| Crystal | Space group | Case | Method | Remark | Result |
|---|---|---|---|---|---|
| hexagonal gadolinium hydroxide | - | - | r2SCAN meta-GGA | - | largest sphere-integrated spin magnetisation 6.91 Bohr magnetons |
| TbB3O6 | C2/c | - | HSE06 hybrid DFT | - | ion-clamped dielectric constant 3.05; real part of the refractive index 1.75; linear birefringence 0.085; sub-bandgap reflectance 0.074; optical polarizability 9.29 Å³ per formula unit |
| HfPN3 | C2/c | at 300 K | r2SCAN meta-GGA | - | wavenumber below which vibrational modes carry 50% of the heat current 66 1/cm; wavenumber below which vibrational modes carry 90% of the heat current 322 1/cm |
| chromium(II) chloride | Pnnm | - | HSE06 hybrid DFT | - | calculated direct band gap 3.63 eV |
| lithium triniobate | Cmcm | H at an interstitial site | DD-RSH-CAM | further charges may be stable | (0/+) level relative to the valence band maximum 5.00 eV; (0/+) level's depth below the conduction band minimum 0.75 eV |
| MnNiPt3 | Cmcm | - | r2SCAN meta-GGA | - | modulus of the nickel nuclear quadrupole coupling e²Qq/h 23.8 MHz; highest Ni NQR frequency 11.9 MHz |
| BaYCuTe2Se | Cmcm | Se vacancy, in the growth that favours it most | r2SCAN+rVV10 with HSE06 band edges | further charges may be stable | defect formation energy of the +2 charge state for E_F at the valence band edge 1.50 eV; defect formation energy of the +1 charge state for E_F at the valence band edge 2.57 eV; defect formation energy of the 0 charge state for E_F at the valence band edge 2.76 eV |
| Ca4Mg3 intermetallic | R-3 | - | r2SCAN meta-GGA | - | elastic constant C11 49.0 GPa; elastic constant C12 15.1 GPa; elastic constant C13 9.2 GPa; elastic constant C33 54.0 GPa; elastic constant C44 10.3 GPa; elastic constant C14 -5.3 GPa |
| Ta2CrIr intermetallic | P4/mmm | - | GGA-PBEsol | - | lowest optical phonon frequency at Γ (imaginary shown as negative) 109.3 1/cm |
| Ag4TeSe2 | P1 | +2% uniaxial strain along [100], other dimensions held | r2SCAN meta-GGA | - | calculated VBM–CBM gap 0.0 eV |
| calcium scandium antimonide (CaScSb) | P4/nmm | - | r2SCAN meta-GGA | - | modulus of rigidity 35 GPa; Young's modulus (Y) 86 GPa |
| In3AlAs4 | P-43m | Mg on In's site, in the growth that favours it most | r2SCAN+rVV10 with HSE06 band edges | - | formation energy for E_F in the middle of the band gap 0.47 eV |
| MgBaAsF | - | slab model of the (100) surface, about 11 Å thick (on the ordered crystal's own axes), with Sb for the outermost As | HISS | - | calculated VBM–CBM gap 1.4 eV |
| lanthanum tantalum germanide (LaTaGe3) | P6_3/mmc | - | r2SCAN meta-GGA | metallic, and in good metals electrons carry most of the heat | Pugh ratio (K/G) 1.62; v_l 4.85 km s⁻¹; v_t 2.82 km s⁻¹; Debye sound velocity v_D 3.13 km s⁻¹; Debye temperature 340 K; theoretical minimum κ_L 0.78 W/(m·K) |
| MnRh4Ir intermetallic | Cmmm | - | r2SCAN meta-GGA | - | modulus of rigidity 145 GPa; Young's modulus (Y) 365 GPa; Poisson coefficient 0.26; crystal density 13.3 g/cc; incompressibility K 251 GPa; universal elastic anisotropy index 0.39 |
| francium barium strontium fluoride (Fr2BaSrF6) | Fm-3m | +1% biaxial strain in the (111) plane | HSE06 hybrid DFT | - | calculated E_g^dir 7.413 eV; strain-induced change in total energy 0.715 meV per atom; average in-plane stress (σ_xx + σ_yy)/2 (tensile > 0) 0.483 GPa |